Simulation summary

| Formula | Symmetry | Case | Functional | Remark | Result |
|---|---|---|---|---|---|
| BaSbF5 | Pbcm | holes | HSE06 + SOC | - | highest power factor normalised by the relaxation time at 300 K 5.4 ×10¹⁰ W/(m K² s) |
| BaPt2Zn2 | I4/mmm, No. 139 | - | DFT-r2SCAN | - | avg. Bader charge (Ba) 1.32 e; avg. Bader charge (Pt) -1.07 e; avg. Bader charge (Zn) 0.41 e |
| amorphous 53.8In2O3·24.6WO3·21.5ZnO | - | - | r2SCAN+rVV10 | a learned potential made the glass | density 6.857 g cm⁻³; E-modulus 95.516 GPa; mean coordination of the cations 5.522; avg. bond length 2.097 Å; formation energy relative to the pure elements -1.873 eV per atom |
| Mg5In6Bi | Immm | - | DFT-r2SCAN | - | abs. cross section per particle volume (small sphere in water, 400–700 nm) 5.9 μm²/μm³; abs. cross section per particle volume (small sphere in water, 700–1350 nm) 1.4 μm²/μm³ |
| InGaAs (In content 87.5%)/In0.75Al0.25As0.5P0.5, strained to InAs (001) | - | - | HSE06 + SOC | - | CBO (In0.75Al0.25As0.5P0.5 − In0.875Ga0.125As) 0.546 eV; VBO (In0.875Ga0.125As − In0.75Al0.25As0.5P0.5) 0.195 eV; calculated band gap of In0.875Ga0.125As 0.256 eV; calculated band gap of In0.75Al0.25As0.5P0.5 0.997 eV |
| Au4GeBi5 | C2/m | - | r2SCAN+rVV10 | - | width of the hyperbolic region 0.00 eV; mean imaginary dielectric constant ε₂ due to interband transitions at wavelengths of 800 to 2500 nm 68 |
| Zr2PdBe2 | P4/mbm | - | DFT-r2SCAN | - | unscreened Drude plasma frequency ħω_p 3.37 eV; smallest principal value of unscreened ħω_p 2.27 eV; ħω of the lowest plasmon 14.92 eV; Q_LSP (−ε′/ε″) at 633 nm 0.10; solar absorptance of an opaque sample 42 %; visible transmittance T_vis at a film thickness of 10 nm 24 % |
| KGaH3BP2O10 | C2/c, No. 15 | - | DFT-r2SCAN | - | conduction-band effective mass 0.54 m₀ |
| Sn4SSe2Te | Cmmm, No. 65 | - | DFT-PBEsol | - | lowest Γ-point phonon frequency excluding acoustic modes (imaginary reported as negative) 24.52 1/cm |
| CsPuGeTe3 | P2_1/m, No. 11 | - | r2SCAN+rVV10 | - | m*h,b 0.94 m₀; hole effective mass mh* at 4° from the (001) normal 4.3 m₀; hole effective mass at 4 degrees from the crystallographic a direction 20 m₀ |
| Cu5ZnAl2 | I4_1/amd, No. 141 | - | DFT-r2SCAN | - | abs. cross section per particle volume (small sphere in water, 400–700 nm) 21 μm²/μm³; abs. cross section per particle volume (small sphere in water, 700–1350 nm) 1.1 μm²/μm³ |
| Sb3Sc/a-HfO2 | - | - | r2SCAN with HSE06 band edges | a learned potential made the glass; doubtful | hole barrier height 4.14 eV |